Simulation summary

| Compound | Symmetry | System | Method | Result |
|---|---|---|---|---|
| γ-diindium triselenide | P61, No. 169 | - | AMSET without the carriers' screening of phonons (r2SCAN's bands fitted to HSE06's, with spin-orbit coupling) | μh (AMSET, 600 K) 2 cm² V⁻¹ s⁻¹; AMSET power factor S²σ at optimal hole doping at 600 K 3.1 μW/(cm K²); p-type Seebeck coefficient S (10¹⁹ cm⁻³, 600 K, AMSET) 459 uV/K; maximum p-type thermoelectric figure of merit at 600 K (assumed κL) 0.17; AMSET-calculated p-type mobility at 600 K along the axis with the second-highest mobility 3 cm² V⁻¹ s⁻¹; polar optical phonon scattering rate of holes in the pure crystal at 600 K 283.1 per ps |
| BaZrN2 | P4/nmm, No. 129 | - | AMSET without the carriers' screening of phonons (r2SCAN's bands fitted to HSE06's, with spin-orbit coupling) | μh (AMSET, 600 K) 7 cm² V⁻¹ s⁻¹; AMSET power factor S²σ at optimal hole doping at 600 K 13.2 μW/(cm K²); p-type Seebeck coefficient S (10¹⁹ cm⁻³, 600 K, AMSET) 416 uV/K; maximum p-type thermoelectric figure of merit at 600 K (assumed κL) 0.41; AMSET-calculated p-type mobility at 600 K along the axis with the second-highest mobility 10 cm² V⁻¹ s⁻¹; polar optical phonon scattering rate of holes in the pure crystal at 600 K 315.4 per ps |
| AuAlSnTe4 | C2 | - | AMSET without the carriers' screening of phonons (r2SCAN's bands fitted to HSE06's, with spin-orbit coupling) | μh (AMSET, 600 K) 15 cm² V⁻¹ s⁻¹; AMSET power factor S²σ at optimal hole doping at 600 K 10.2 μW/(cm K²); p-type Seebeck coefficient S (10¹⁹ cm⁻³, 600 K, AMSET) 428 uV/K; maximum p-type thermoelectric figure of merit at 600 K (assumed κL) 0.48; AMSET-calculated p-type mobility at 600 K along the axis with the second-highest mobility 10 cm² V⁻¹ s⁻¹; polar optical phonon scattering rate of holes in the pure crystal at 600 K 108.7 per ps |
| Cu2SiTe3 | Cmc21, No. 36 | temperature: 600, bands: hse06, carriers: holes, doping: 19 | AMSET without the carriers' screening of phonons (r2SCAN's bands fitted to HSE06's, with spin-orbit coupling) | μh (AMSET, 600 K) 201 cm² V⁻¹ s⁻¹; AMSET-calculated p-type mobility at 600 K along the axis with the second-highest mobility 246 cm² V⁻¹ s⁻¹; relative contribution of polar optical phonons to hole scattering in the pure crystal at 600 K 88 %; polar optical phonon scattering rate of holes in the pure crystal at 600 K 15.6 per ps; hole drift mobility μ computed using AMSET at a carrier density of 10¹⁹ cm⁻³ and 600 K 115 cm² V⁻¹ s⁻¹; AMSET electrical conductivity at 600 K for a hole concentration of 10¹⁹ cm⁻³ 184 S/cm |
| Cu2Al2SeS3 | C2, No. 5 | - | AMSET without the carriers' screening of phonons (r2SCAN's bands fitted to HSE06's, with spin-orbit coupling) | μh (AMSET, 600 K) 11 cm² V⁻¹ s⁻¹; AMSET power factor S²σ at optimal hole doping at 600 K 13.7 μW/(cm K²); p-type Seebeck coefficient S (10¹⁹ cm⁻³, 600 K, AMSET) 463 uV/K; maximum p-type thermoelectric figure of merit at 600 K (assumed κL) 0.46; AMSET-calculated p-type mobility at 600 K along the axis with the second-highest mobility 9 cm² V⁻¹ s⁻¹; polar optical phonon scattering rate of holes in the pure crystal at 600 K 123.7 per ps |
| MgZnSi2As4 | I-4, No. 82 | - | AMSET without the carriers' screening of phonons (r2SCAN's bands fitted to HSE06's, with spin-orbit coupling) | μh (AMSET, 600 K) 80 cm² V⁻¹ s⁻¹; AMSET power factor S²σ at optimal hole doping at 600 K 26.1 μW/(cm K²); p-type Seebeck coefficient S (10¹⁹ cm⁻³, 600 K, AMSET) 354 uV/K; maximum p-type thermoelectric figure of merit at 600 K (assumed κL) 0.75; AMSET-calculated p-type mobility at 600 K along the axis with the second-highest mobility 71 cm² V⁻¹ s⁻¹; polar optical phonon scattering rate of holes in the pure crystal at 600 K 39.7 per ps |